First-principles data

| formula | space group | system | method | result |
|---|---|---|---|---|
| LiP5 | Pna2_1, #33 | - | r²SCAN shifted to the HSE06 gap | computed onset–gap separation (E_onset − E_gap) 0.30 eV; energy at which direct absorption first reaches 10 per micrometre 2.60 eV; direct absorption coefficient at 589 nm 0.078 per μm; ideal solar cell efficiency η (thickness L = 0.5 μm, direct absorption) 15.0 % |
| MgPt4Ag | Cmmm | - | r²SCAN | magnetic moment 0.0 μ_B/atom |
| Cs2NaMnF6 | C2/m, #12 | - | r²SCAN+U | electron effective mass along b 7.3 m_e |
| Sr3NiPtO6 | R-3c, #167 | - | HSE06 | max abs(m) in Ni atomic spheres 1.72 Bohr magnetons |
| MnSb2O6 | P-31m | at 300 K | r²SCAN+U | median free path of the heat carriers 45 nm; median group speed of heat-conducting phonon modes 3.0 km s⁻¹; median lifetime of the phonons responsible for heat conduction 12 ps |
| Mg3Ni2Sn3 | Cmcm, #63 | - | r²SCAN | CIELAB lightness L* 79; a* coordinate in CIELAB color space -1; b* -2; colour coordinate C* (CIELAB) 2 |
| BiN2F3 | P2_1/m, #11 | - | r²SCAN+rVV10 shifted to the HSE06 gap | n_∞ 1.59; high-frequency dielectric constant 2.53; n at 589 nm 1.61; birefringence Δn at long wavelengths 0.132; birefringence Δn at 589 nm 0.139; reciprocal dispersive power 45 |
| CuAlGeTe4 | I-4, #82 | - | HSE06 + spin-orbit coupling | intrinsic electrical conductivity in the a direction divided by the relaxation time at 300 K 1.6e-05 ×10¹⁸ per Ω m s; intrinsic electrical conductivity in the a direction divided by the relaxation time at 600 K 0.010 ×10¹⁸ per Ω m s; intrinsic electrical conductivity in the a direction divided by the relaxation time at 900 K 0.13 ×10¹⁸ per Ω m s; σ_c/τ (undoped, 300 K) 1.4e-05 ×10¹⁸ per Ω m s; σ_c/τ (undoped, 600 K) 0.011 ×10¹⁸ per Ω m s; σ_c/τ (undoped, 900 K) 0.14 ×10¹⁸ per Ω m s |
| GdZnIn | P6_3/mmc, #194 | (10-10) surface, top layer ZnIn, then 2 Gd | r²SCAN | site-projected magnetic moment of the outermost Gd atoms 7.34 Bohr magnetons |
| ordered AgInTe0.5S1.5 | C2, #5 | - | r²SCAN + spin-orbit coupling | SO split-off energy 0.16 eV; valence-band spin-splitting energy 9 meV; valence-band spin-splitting coefficient α 0.46 eV Å; spin-splitting energy ΔE (CB) 5 meV; linear spin-splitting coefficient of the conduction band 0.46 eV Å |
| silver hexaselenohypodiphosphate | P2_12_12_1, #19 | Se-site Sb (Sb_Se), Wyckoff 4a (0.08, 0.68, 0.04), at the chemical potential limit that most favors the defect | r²SCAN with HSE06 band edges | defect formation energy E^f for a mid-gap Fermi level 1.18 eV |
| Mn2Rh3In | Cmmm, #65 | - | r²SCAN | plasma energy 3.75 eV; Fermi-surface rms average of v_F 4.37 ×10⁵ m/s; ρ_0λ product 16.4 ×10⁻¹⁶ Ω m²; minimum plasma frequency 2.06 eV; ħω_p (max) 4.66 eV; resistivity scaling figure of merit ρλ for the best axis 10.3 ×10⁻¹⁶ Ω m² |